Simulation summary

At the MACE-MPA-0 (machine-learned potential) level, trigonal MgCd3STe3 [#156] shows a lowest q = 0 optical phonon frequency ν_opt (minus sign if imaginary) of 22.58 cm⁻¹.
At the DFT-HSE06 level, Sr2PdCuN [P4/mmm] shows a lowest q = 0 optical phonon frequency ν_opt (minus sign if imaginary) of 51.46 cm⁻¹.
At the DFT (LDA) level, monoclinic TlAuCdS2 (thallium gold cadmium sulfide) [#13] shows a lowest q = 0 optical phonon frequency ν_opt (minus sign if imaginary) of 32.08 cm⁻¹.
At the DFT-HSE06 level, tetragonal Ru-Sn compound RuSn2 [#140] (under biaxial strain of +2% in the (110) plane) shows a lowest q = 0 optical phonon frequency ν_opt (minus sign if imaginary) of 85.57 cm⁻¹.
According to MACE-MPA-0 (machine-learned potential), Hf4W [I4/m] has a lowest q = 0 optical phonon frequency ν_opt (minus sign if imaginary) of 57.91 cm⁻¹.
At the DFT-PBEsol level, tetragonal KAgSe (potassium silver selenide) [#129] (sheared by +1.8% between the [001] and [110] axes) shows a lowest q = 0 optical phonon frequency ν_opt (minus sign if imaginary) of 43.37 cm⁻¹.
At the PET-OMat-S+D3(BJ) (machine-learned potential) level, rhombohedral KLi2Sb (potassium lithium antimonide) [#160] shows a lowest q = 0 optical phonon frequency ν_opt (minus sign if imaginary) of 63.93 cm⁻¹, a mean κ_lat (T = 300 K) of 2.566 W/mK, a basal-plane (⊥ c) lattice thermal conductivity at T = 300 K of 3.177 W/mK, a lattice thermal conductivity in the c direction at 300 K of 1.345 W/mK and an average lattice thermal conductivity of the isotopically pure crystal at 300 K of 2.579 W/mK.
According to PBEsol+SOC, cubic Hf-Sn compound Hf3Sn [#221] has a lowest q = 0 optical phonon frequency ν_opt (minus sign if imaginary) of 123.7 cm⁻¹.
At the SevenNet-l3i5 (machine-learned potential) level, orthorhombic Nb-Cr compound Nb5Cr [#65] (under biaxial strain of -1.2% in the (010) plane) shows a lowest q = 0 optical phonon frequency ν_opt (minus sign if imaginary) of 97.66 cm⁻¹.
At the DFT-PBEsol level, monoclinic In3AlN3As [#8] shows a lowest q = 0 optical phonon frequency ν_opt (minus sign if imaginary) of 44.61 cm⁻¹.
According to DFT-PBEsol, tetragonal Ti-Cu-Al compound TiCu2Al [#99] has a lowest q = 0 optical phonon frequency ν_opt (minus sign if imaginary) of 181.5 cm⁻¹, a phonon-induced electrical resistivity parallel to the basal plane at 300 K of 23.74 μΩ·cm, a c-axis resistivity due to electron-phonon scattering at 300 K of 22.01 μΩ·cm, an electron-phonon mass enhancement parameter λ of 0.411 and a 300 K electron mean free path of 5.656 nm.
According to DFT-PBEsol, hexagonal Zr-Pt-Zn compound ZrPtZn [#189] has a lowest q = 0 optical phonon frequency ν_opt (minus sign if imaginary) of 90.39 cm⁻¹.
According to DFT-PBEsol, tetragonal Cs2AgCl7 (cesium silver chloride) [#139] has a lowest q = 0 optical phonon frequency ν_opt (minus sign if imaginary) of 33.71 cm⁻¹.
According to DFT-HSE06, trigonal Cd4HgZnS6 (cadmium mercury zinc sulfide) [#156] has a lowest q = 0 optical phonon frequency ν_opt (minus sign if imaginary) of 24.13 cm⁻¹.
According to DFT-PBEsol, cubic Ti-Ir-Co-Al compound TiIrCoAl [#216] (at 8 GPa) has a lowest q = 0 optical phonon frequency ν_opt (minus sign if imaginary) of 200.0 cm⁻¹.
At the DFT-PBEsol level, hexagonal Be3N2 (beryllium nitride) [#194] shows a lowest q = 0 optical phonon frequency ν_opt (minus sign if imaginary) of 240.7 cm⁻¹, a mean clamped-ion dielectric constant of 4.848, a direction-averaged n(0) of 2.202 and a linear birefringence (e-ray index minus o-ray index) of 0.208.
According to DFT-PBEsol, hexagonal Ba-Mg compound Ba5Mg [#189] has a lowest q = 0 optical phonon frequency ν_opt (minus sign if imaginary) of 37.54 cm⁻¹.
According to PET-OMAD-S (machine-learned potential), Sn3Cd3STe5 [Cm] has a lowest q = 0 optical phonon frequency ν_opt (minus sign if imaginary) of 33.65 cm⁻¹.
At the DFT-r2SCAN level, GaAl2N3 [Imm2] (-1% biaxial strain in the (001) plane) shows a lowest q = 0 optical phonon frequency ν_opt (minus sign if imaginary) of 220.4 cm⁻¹, a mean κ_lat (T = 300 K) of 123.5 W/mK and an average lattice thermal conductivity of the isotopically pure crystal at 300 K of 130.0 W/mK.
At the DFT-PBEsol level, cubic Ti-Pt-In compound Ti6PtIn [#200] shows a lowest q = 0 optical phonon frequency ν_opt (minus sign if imaginary) of 107.2 cm⁻¹.
At the DFT-PBEsol level, monoclinic Mg2La2CuAgP4 [#8] shows a lowest q = 0 optical phonon frequency ν_opt (minus sign if imaginary) of 80.33 cm⁻¹.
At the DFT-HSE06 level, monoclinic Au2CdSnS3Se [#8] (in the unit cell of Ag2CdSnS3Se) shows a lowest q = 0 optical phonon frequency ν_opt (minus sign if imaginary) of 12.06 cm⁻¹.
According to DFT-r2SCAN, tetragonal Sc-Ru-Ag compound Sc3RuAg2 [#123] (+2% strain along the [001] axis, no transverse cell relaxation) has a lowest q = 0 optical phonon frequency ν_opt (minus sign if imaginary) of 73.43 cm⁻¹.
At the MACE-MPA-0 (machine-learned potential) level, tetragonal Mg4P2O [#139] shows a lowest q = 0 optical phonon frequency ν_opt (minus sign if imaginary) of 52.31 cm⁻¹.